Computed values

According to DFT (PBEsol), Hg-site In (InHg) in MnHgTe2 (#166) (1-in-7 replacement) has a unit cell dimension a of 3.851 Å, a unit-cell edge length c of 23.23 Å, a mean dopant-site bond length (CN = 6) of 3.239 Å and a relative change in volume per atom of 0.682 %.
At the r2SCAN meta-GGA level, Zr-site Y (YZr) in cubic ZrN (1-in-16 replacement) shows a unit cell dimension a of 4.602 Å, a mean dopant-site bond length (CN = 6) of 2.347 Å and a relative change in volume per atom of 1.062 %.
Experiment gives Be2B (Fm-3m) a = 4.661 Å (fluorite type). At the HSEsol level, antifluorite Be2B shows a unit cell dimension a of 4.548 Å.
At the r2SCAN meta-GGA level, PdAuIn2 (#164) shows a unit cell dimension a of 4.222 Å, a unit-cell edge length c of 5.501 Å, a mass density of 10.42 g/cc, an average nearest-neighbor distance of 2.755 Å and an average nearest-neighbor distance around Au (CN = 8) of 2.818 Å.
At the r2SCAN+D3(BJ) level, Ge2SSe3 (#8) shows a unit cell dimension a of 11.03 Å, a cell parameter along the b axis of 6.060 Å, a unit-cell edge length c of 6.154 Å, a mass density of 4.021 g/cc, an average nearest-neighbor distance of 2.302 Å and an angle between the a and c axes of the conventional cell of 123.7 deg.
According to r2SCAN meta-GGA, Ta-site Pd (PdTa) (6-fold site) in Ta4AlC3 MAX phase (12.5% Pd-doped) has a unit cell dimension a of 3.138 Å, a unit-cell edge length c of 24.01 Å, a mean dopant-site bond length (CN = 6) of 2.281 Å and a relative change in volume per atom of 0.275 %.
At the DFT (PBEsol) level, Eu2H3Cl (#164) ((0001) plane strained biaxially by +0.8%) shows a unit cell dimension a of 3.969 Å, a unit-cell edge length c of 6.520 Å, a mass density of 6.393 g/cc, an average nearest-neighbor distance of 2.459 Å, a shortest bond length from Cl to its first coordination sphere of 2.992 Å and a largest Cl–ligand distance in the first coordination shell of 3.260 Å.
According to r2SCAN+rVV10, Si2H7NS (Cc) (+0.75% biaxial strain in the (001) plane) has a unit cell dimension a of 6.205 Å, a cell parameter along the b axis of 10.59 Å, a unit-cell edge length c of 8.357 Å, a mass density of 1.372 g/cc, an average nearest-neighbor distance of 1.376 Å and a shortest bond length from N to its first coordination sphere of 1.027 Å.